According to r2SCAN with spin-orbit coupling, Ba2ZrTiO6 in P4mm has a spin splitting at the valence edge in r2SCAN of 0.000 meV, a Rashba coefficient of the valence edge in r2SCAN of 0.00 eV Å, a spin splitting at the conduction edge in r2SCAN of 0.000 meV, a Rashba coefficient of the conduction edge in r2SCAN of 0.02 eV Å and a valley splitting of the valence edge in r2SCAN of 0.000 meV.

According to HSE06, Na₆Mg₂(CO₃)₄(SO₄) in Fd3̄, cubic has a calculated band gap of 6.58 eV.